Simulation summary

At the r2SCAN meta-GGA level, BaHo2O4 (Pnma) (at 600 K) shows a median speed of the phonons responsible for heat conduction along the hardest heat-flow direction of 2.1 km/s and a median phonon lifetime (heat-carrying modes, minimum-κ direction) of 11 ps.

At the r²SCAN+rVV10 level, Cs<sub>2</sub>LiCaI<sub>5</sub> (Cmc2<sub>1</sub>) shows a main component V<sub>zz</sub> of the EFG tensor at Li of 0.087 ×10²¹ V/m², a (V<sub>xx</sub> − V<sub>yy</sub>)/V<sub>zz</sub> at the Li site of 0.60, a modulus of the lithium nuclear quadrupole coupling e²Qq/h of 0.084 MHz, a maximum lithium nuclear quadrupole resonance (NQR) frequency of 0.045 MHz, a main component V<sub>zz</sub> of the EFG tensor at Ca of -1.37 ×10²¹ V/m² and a (V<sub>xx</sub> − V<sub>yy</sub>)/V<sub>zz</sub> at the Ca site of 0.75.

According to r²SCAN+rVV10, BaZnSnS<sub>4</sub> (Ama2) (remark: without LO-TO splitting) has a highest phonon wavenumber at q = 0 (without LO–TO splitting) of 391 cm⁻¹.

At the HSE06 hybrid DFT level, K<sub>2</sub>ZnCl<sub>4</sub> (I4/mmm) (remark: without LO-TO splitting) shows a highest phonon wavenumber at q = 0 (without LO–TO splitting) of 220 cm⁻¹.

At the HSE06 hybrid DFT level, Cd<sub>3</sub>ZnS<sub>2</sub>Te<sub>2</sub> (R3m) shows a computed lowest direct band-gap energy E<sub>dir</sub> of 0.942 eV.

According to GW (G0W0@HSE06), MgSnBr6 (R-3) (-3% biaxial strain in the (0001) plane) has a computed lowest direct band-gap energy E<sub>dir</sub> of 3.226 eV.

At the r2SCAN meta-GGA level, YSc<sub>2</sub>GaN (P4/mmm) (remark: metallic, and in good metals electrons carry most of the heat) shows a B/G of 1.30, a compressional wave velocity of 6.79 km/s, a shear sound velocity of 4.18 km/s, a Debye velocity of 4.61 km/s, a Debye temperature of 521 K and a κ<sub>min</sub> of 1.2 W/mK.

At the r²SCAN+rVV10 level, F-43m BN(110) with a Fm-3m YH<sub>2</sub>(111) overlayer shows a minimum atom–atom distance between film and substrate of 1.28 angstrom and a dipole-induced potential shift at the interface of -1.72 eV.

Measurements on NiSi2 (Fm-3m) find a formation enthalpy of -94.2 kJ/mol (298 K). According to r2SCAN meta-GGA, NiSi<sub>2</sub> (Fm-3m) has an E<sub>f</sub> of -0.35 eV/atom.

At the r2SCAN meta-GGA level, LaBiO<sub>4</sub> (P2<sub>1</sub>/c) shows a ∂E<sub>g</sub>/∂p of 18.3 meV/GPa, a computed V(dE_g/dV) of -2.27 eV, a computed direct-gap volume deformation potential a<sub>V</sub> of -2.24 eV and a K of 124 GPa.

According to r2SCAN meta-GGA, K<sub>2</sub>PdSnSe<sub>4</sub> (I4/mcm) (elements: metals) has a minimum swap energy ΔE<sub>swap</sub> over pairs of unlike atoms of 2.33 eV.

At the HSE06 hybrid DFT level, Cs<sub>2</sub>CrP<sub>3</sub>O<sub>10</sub> (P2<sub>1</sub>/c) shows a computed band-gap energy of 5.19 eV.

According to r2SCAN meta-GGA, In8Sn2Bi (C2/m) has an E<sub>f</sub> of 0.07 eV/atom.

At the r2SCAN meta-GGA level, CsVF<sub>3</sub> (P6<sub>3</sub>/mmc) (temperature: 300) shows a 4ph scattering rate Γ<sub>4ph</sub> normalised by the total rate for heat-carrying modes at 300 K (BTE with r2SCAN force constants) of 31.0 % and a phonon mean free path at 50% cumulative lattice thermal conductivity at 300 K (BTE, r2SCAN) of 3.8 nm.

According to r2SCAN meta-GGA, AgTaTeO6 (P-31c) (at 600 K) has a median mean free path Λ of thermal energy carriers of 3.2 nm, a median velocity of the phonons responsible for heat conduction of 2.1 km/s and a thermal-conductivity-weighted median phonon lifetime of 1.4 ps.

According to r2SCAN meta-GGA, Mn2CoNi (P4/mmm) has an E<sub>f</sub> of -0.24 eV/atom.

At the HSE06 hybrid DFT level, K<sub>4</sub>Ta<sub>2</sub>O<sub>7</sub> (C2/m) shows a computed band-gap energy of 5.33 eV.

At the DFT (PBEsol) level, MgCoMn<sub>3</sub>O<sub>8</sub> (P6<sub>3</sub>mc) (remark: not the ground state) shows a C<sub>44</sub> of 53.17 GPa, a frequency of the highest optical mode at Γ in the computed cell of 706.0 cm⁻¹, a highest spin moment of any atom of 2.493 μB, a mixing enthalpy with respect to P63mc Mg<sub>2</sub>Mn<sub>3</sub>O<sub>8</sub> and P63mc Co<sub>2</sub>Mn<sub>3</sub>O<sub>8</sub> of 20.27 meV per atom, a Hill-averaged Poisson ratio of 0.308 and an isotropic aggregate V<sub>P</sub> of 7.362 km/s.

At the r²SCAN+U level, LiFe<sub>3</sub>O<sub>4</sub> (P-1) shows an E(VB) − E(VB−1) in the spin channel of the valence-band maximum of 0.45 eV.

At the Meep, on r²SCAN with the gap of HSE06 level, MgSbF<sub>5</sub> (P2<sub>1</sub>/c) shows a wire-grid extinction ratio (ER) at λ = 193 nm of 4.2 dB and a pass-axis transmittance of the wire grid at 193 nm of 76 %.

At the r2SCAN meta-GGA level, MgAu<sub>4</sub>Zn<sub>2</sub>In (R-3m) shows a computed band-gap energy of 0.00 eV.

According to MACE-MPA-0 (machine-learned potential), Mg<sub>4</sub>IrNiIn<sub>2</sub> (P-6m2) has a min. optical phonon freq. at Γ (imag. as negative) of 57.47 cm⁻¹.

According to HSE06 hybrid DFT, BiScO<sub>3</sub> (Pnma) has a high-frequency dielectric constant of 4.92, a refractive index (RI) of 2.22, an optical anisotropy Δn of 0.096, a sub-gap reflectivity R of 0.143 and an electronic contribution to the polarizability of 9.32 Å³ per formula unit.

At the r²SCAN+rVV10 level, Y<sub>3</sub>Se<sub>2</sub>S<sub>2</sub> (C2/m) shows a reflection dip wavelength λ<sub>dip</sub> of 660 nm and a R<sub>min</sub> at the reflectivity dip of 9 %.